Calculated properties

At the r2SCAN level, the (001) surface of SmCo2In (Pmma) (ending in In over Sm) (remark: 4f moments left out) shows a site-projected magnetic moment of the outermost Co atoms of 1.79 Bohr magnetons. At the r2SCAN level, the Ti(010) surface (Cmcm) (top layer Ti, then Ti and Ti) shows a site-projected magnetic moment of the outermost Ti atoms of 0.80 Bohr magnetons. According to r2SCAN, the (10-10) facet of MnAl2Si (manganese aluminum silicide) (P63/mmc) (top layer half a plane of Si, then MnAl2) has a site-projected magnetic moment of the outermost Mn atoms of 1.95 Bohr magnetons. According to r2SCAN+U, the β-FeSO4(110) surface (top layer O, then O) has a site-projected magnetic moment of the outermost Fe atoms of 3.40 Bohr magnetons. At the r2SCAN+rVV10 level, the (001) facet of mackinawite (FeS) (P4/nmm) (top layer S, then 2 Fe) shows a site-projected magnetic moment of the outermost Fe atoms of 2.93 Bohr magnetons.